formula, symmetry, theory, result
B3CRu2, Fmm2, PBEsol, unit cell volume (Z = 8) 415.4 Å³
CuFeSi, Cmcm, SevenNet-0 (machine-learned potential), volume of the conventional unit cell (Z = 4) 143.9 Å³; volume per atom 11.99 Å³